formula & symmetry & case & theory & result \\
\hline
γ-CuTi-type TiAg & - & shear strain of +2.4% between the [100] and [001] directions & HSE06 & lowest optical phonon frequency at Γ (imaginary shown as negative) 86.01 cm-1 \\
strontium hafnate & No. 63 & - & PBEsol & lowest optical phonon frequency at Γ (imaginary shown as negative) -79.19 cm-1; ε_∞ (isotropic average) 4.479; direction-averaged n(0) 2.116 \\